Calculated properties

1. ordered SnTe₀.₂₅Se₀.₇₅ (#6): r2SCAN+rVV10 shortest Sn–Se bond length 2.74 Å, shortest Sn–Te bond length 2.94 Å
2. MoErO₄Cl (#12), Cr at the Mo position: r2SCAN with HSE06 band edges (remark: further charges may be stable) zero-phonon energy for hole capture at a centre of charge -1 2.46 eV, reorganization energy for hole capture by the q = -1 defect 1.17 eV, mean phonon energy ħω for hole capture at q = -1 72 meV, lower limit of the Huang-Rhys parameter for hole capture at q = -1 16.1, classical barrier for nonradiative hole capture in charge state -1 0.36 eV, peak photon energy emitted if hole capture by the -1 charge state is radiative 1.29 eV
3. PbMg4Se2Te3 (I-4m2): PBEsol ΔEf -0.8 eV per atom
4. orthorhombic Cu₃DyBa₂O₇: r²SCAN average Ba Bader charge 1.55 e, average Dy Bader charge 2.20 e, average Cu Bader charge 1.11 e, average O Bader charge -1.24 e
5. BaNbO₁₆I₅ (#9): r²SCAN E above hull 0.0 meV/atom, cohesive energy Ec 3.61 eV per atom, D_calc 5.12 g/cm^3, formation energy with SOC -0.982 eV per atom
6. Zr₂HfN₄ (#227): TASK calculated min. direct gap minus Eg (TASK mGGA) 0.15 eV
7. Pt₁₂Mg₃Ge (#123): r²SCAN ħω_p (intraband, unscreened) 4.55 eV, minimum unscreened ħω_p over polarizations 3.81 eV, lowest plasmon frequency 20.23 eV, localised surface plasmon Q factor (−ε1/ε2) for 633 nm light 0.06, αs (opaque sample) 36 %, T_vis of a 10 nm film 14 %
8. Sn₄PtIrBa₂ (#38): r²SCAN N(EF) with SOC 0.42 per eV per atom
9. C₁₆H₁₅ClN₂OS (#2): r2SCAN+rVV10 ΔEf -0.1 eV per atom
10. BaSrMgAs2 (Cmc21), at 300 K: r2SCAN+rVV10 lattice thermal conductivity along the a axis within a single 100 nm grain 2.3 W/mK, b-axis lattice thermal conductivity of a single 100 nm grain 1.1 W/mK, intragranular κ_lat along the c axis (grain size 100 nm) 1.8 W/mK
11. Pt₄Ir₂Rh₃ (#12): r²SCAN ΔEf 0.0 eV per atom
12. Mn₂CoSiO₄ (#8): r2SCAN+U vibrational Helmholtz free energy at 50 K 66 meV/atom, vibrational Helmholtz free energy at 100 K 64 meV/atom, vibrational Helmholtz free energy at 200 K 54 meV/atom, vibrational Helmholtz free energy at 298 K 35 meV/atom, vibrational Helmholtz free energy at 600 K -58 meV/atom, vibrational Helmholtz free energy at 1000 K -236 meV/atom